Calculations on tetragonal Na4NpO5 [I4/m, no. 87] with r2SCAN+U yield a total magnetic moment of 0.00 μB/formula unit.
With B3LYP, we obtain for rhombohedral NdMgPO [R-3m, no. 166] (remark: another spin order may be lower) a total magnetic moment of 3.0 μB/formula unit.
Calculations on LiRuF6 [P312] with PBEsol (remark: another spin order may be lower) yield a total magnetic moment of 3.00 μB/formula unit.
With PBEsol, we obtain for trigonal Tl2Pd5Se6 [P-3m1, no. 164] a total magnetic moment of 0.00 μB/formula unit.
With HSE06, we obtain for orthorhombic strontium lanthanum gallate (SrLaGaO4) [Cmcm, no. 63] a total magnetic moment of 0.00 μB/formula unit.
Calculations on tetragonal Cu2InGaSe4 [I-4, no. 82] with r2SCAN+rVV10 yield a total magnetic moment of 0.00 μB/formula unit.
With r²SCAN, we obtain for tetragonal Pu5Ru3 [I4/mcm, no. 140] a total magnetic moment of 25.87 μB/formula unit.
Calculations on cubic Sr2CrRuO6 [Fm-3m, no. 225] with r²SCAN yield a total magnetic moment of 0.00 μB/formula unit.